## Mg2Cd3Pb4 (I4/mmm)
r2SCAN results
volume of the conventional unit cell: 464.4 Å³
number of atoms in the cell: 18

## MgRhPdGa (F-43m, #216)
PET-OMAD-S (machine-learned potential) results
volume of the conventional unit cell (Z = 4): 225.9 Å³

## FeVO4 (P-421m, #113)
PBE+U results
conventional cell volume (Z = 2): 123.8 Å³
volume per atom: 10.32 Å³

## RaSrBr4 (R-3m, #166)
optB86b-vdW results
unit-cell volume (hexagonal axes): 657.3 Å³
number of formula units Z: 3
volume per atom: 36.52 Å³

## RuPt2AgAl4 (R-3m, #166)
MACE-MPA-0 (machine-learned potential) results
conventional cell volume (hexagonal axes, Z = 3): 351.0 Å³

## Ca2SnTe3 (P-3m1)
r²SCAN50 results
conventional cell volume: 194.8 Å³
number of atoms in the cell: 6

## MgBe2Te3 (Cmc21, #36)
r2SCAN results
unit cell volume: 623.0 Å³
number of formula units Z: 4

## ZnGa6SnN8 (P-42m)
r2SCAN results
volume of the conventional unit cell: 190.5 Å³
number of formula units Z: 1
volume per atom: 11.91 Å³

## Si-I
MACE-MPA-0 (machine-learned potential) results
unit cell volume: 163.4 Å³
number of atoms in the cell: 8
volume per atom: 20.43 Å³

## Lu16Zr15HO52(BO3) (Pm, #6)
r2SCAN results
cell volume V (88 atoms): 1361 Å³

## SrPb2F6 (I4/mmm)
r2SCAN results
unit cell volume: 304.7 Å³
number of formula units Z: 2

## Bi2O2Te (I4/mmm, #139)
OFR2 results
cell volume: 199.0 Å³
number of atoms in the cell: 10
volume per atom: 19.90 Å³

## BaMgO2 (P4/nmm)
PET-OMat-S (machine-learned potential) results
unit-cell volume: 125.6 Å³
number of formula units Z: 2

## AuBr3 (P-1, #2)
PET-OMAD-S+D3(BJ) (machine-learned potential) results
conventional cell volume: 218.5 Å³
number of atoms in the cell: 8
volume per atom: 27.31 Å³

## Cu5Zn4Ga (C2/m, #12)
r2SCAN results
unit-cell volume (20 atoms): 251.0 Å³

## MnHfSb2 (P-3m1)
r2SCAN results
conventional cell volume: 93.68 Å³
number of atoms in the cell: 4
volume per atom: 23.42 Å³

## Ca3Zn2Si4 (C2/m, #12)
r²SCAN+D4 results
volume of the unit cell: 372.1 Å³
number of atoms in the cell: 18
volume per atom: 20.67 Å³

## InAlO3 (Pm-3m, #221)
PBEsol results
conventional cell volume: 49.72 Å³
number of formula units Z: 1

## MgScAlO4 (R3m, #160)
rigid-ion Morse (force field) results
cell volume V (hexagonal axes): 225.9 Å³
number of atoms in the cell: 21

## Ba3ZrTi2O9 (P-3m1, #164)
PBE results
unit cell volume: 207.9 Å³
number of atoms in the cell: 15

## ScNiCuGa (F-43m, #216)
r2SCAN results
volume of the conventional unit cell (Z = 4): 222.7 Å³

## B1 ZnO
optB88-vdW results
unit cell volume (8 atoms): 81.50 Å³
volume per atom: 10.19 Å³

## Ag3CuNi2Sn2 (Amm2, #38)
PBEsol results
unit cell volume: 249.0 Å³
number of formula units Z: 2

## LiZrRuP (F-43m)
PBEsol results
cell volume: 221.1 Å³
number of formula units Z: 4